Q: What does r2SCAN+U+rVV10 give for titanium trichloride (TiCl3) (space group C2/c)?
A: The elastic constant (C44) is 6.4 GPa, the elastic constant (C55) is 5.7 GPa, the elastic constant (C66) is 18.4 GPa, the elastic constant (C15) is 1.4 GPa, the elastic constant (C25) is -1.5 GPa and the elastic constant (C35) is 0.2 GPa.

Task: estimate the r2SCAN+rVV10 result for Ba2Au4GeSb3 (space group P-4m2).
Answer: field gradient Vzz (Ba) 1.09 ×10²¹ V/m², field gradient's asymmetry (Ba) 0.92, quadrupole coupling size (Ba) 6.20 MHz, highest NQR line (Ba) 3.51 MHz, field gradient Vzz (Ge) -11.3 ×10²¹ V/m² and field gradient's asymmetry (Ge) 0.00